DFT results

When MgTi2O5 (magnesium titanium oxide) (space group Cmc21) is calculated with r2SCAN, the frequency of the strongest IR mode is 430 cm⁻¹, the I_IR of the strongest band is 3231 km/mol, the total intensity of the IR-active modes is 12748 km/mol and the highest polar LO phonon frequency is 888 cm⁻¹.
When CaAl2S4 (calcium aluminum sulfide) (space group Fddd) is calculated with r2SCAN, the frequency of the strongest IR mode is 458 cm⁻¹, the I_IR of the strongest band is 779 km/mol, the total intensity of the IR-active modes is 3277 km/mol and the highest polar LO phonon frequency is 530 cm⁻¹.
When Ca3 Ge2 P4 (space group P21/c) is calculated with r2SCAN, the frequency of the strongest IR mode is 244 cm⁻¹, the I_IR of the strongest band is 579 km/mol, the total intensity of the IR-active modes is 4756 km/mol and the highest polar LO phonon frequency is 395 cm⁻¹.